Cd2CuNaF8 (Cmmm, No. 65) by r²SCAN -> electron DOS effective mass 7.6 m₀, effective density of states for electrons at T = 300 K 5.3e+20 cm^-3, splitting between the lowest CB and the next like-spin CB 0.28 eV, hole effective mass mp* 15 m₀, hole DOS effective mass 12 m₀, VB effective density of states at 300 K 1.1e+21 cm^-3
KGa(SO4)2 (C2/m) by r²SCAN -> electron DOS effective mass 0.73 m₀, effective density of states for electrons at T = 300 K 1.6e+19 cm^-3, energy difference between the first and second conduction bands 1.97 eV, hole effective mass mp* 3.3 m₀, hole DOS effective mass 4.4 m₀, VB effective density of states at 300 K 2.3e+20 cm^-3
Sr3B2N4 (Immm, No. 71) by r²SCAN -> electron DOS effective mass 0.51 m₀, effective density of states for electrons at T = 300 K 9.2e+18 cm^-3, energy difference between the first and second conduction bands 1.74 eV, hole effective mass mp* 1.1 m₀, hole DOS effective mass 2.0 m₀, VB effective density of states at 300 K 7.3e+19 cm^-3
RuPb2O5 (I4mm, No. 107) by r2SCAN+rVV10 -> electron DOS effective mass 8.4 m₀, effective density of states for electrons at T = 300 K 6.1e+20 cm^-3, energy difference between the first and second conduction bands 0.00 eV, hole effective mass mp* 4.0 m₀, hole DOS effective mass 3.6 m₀, VB effective density of states at 300 K 1.7e+20 cm^-3